Computed values

PBEsol+DMFT gives TiBiSe2 [P-6m2] an electronic heat capacity coefficient γ of 12.660 mJ/(mol K²). PBEsol+DMFT predicts that the ScTi2PtN (100) surface [I4/mcm] (5.7 Å slab) has an electronic heat capacity coefficient γ of 13.440 mJ/(mol K²). PBEsol+DMFT predicts that Co3GaIn3 [R-3m] has an electronic heat capacity coefficient γ of 25.907 mJ/(mol K²). PBEsol+DMFT gives Ta3Ni2 [I4/mmm] an electronic heat capacity coefficient γ of 9.105 mJ/(mol K²). PBEsol+DMFT gives TiNbAl [P63/mmc] an electronic heat capacity coefficient γ of 3.096 mJ/(mol K²). PBEsol+DMFT gives hcp nickel (Ni) [P63/mmc] an electronic heat capacity coefficient γ of 26.01 mJ/(mol K²). Experimentally, Ni (Fm-3m) has a Sommerfeld coefficient of 7.02 mJ/(mol K²) (low temperature, low-temperature heat capacity). PBEsol+DMFT gives Ti2TaV3C4 [P-3m1] an electronic heat capacity coefficient γ of 23.12 mJ/(mol K²). PBEsol+DMFT predicts that the VCo3 (0001) surface [R-3m] (8.0 Å slab) has an electronic heat capacity coefficient γ of 25.808 mJ/(mol K²).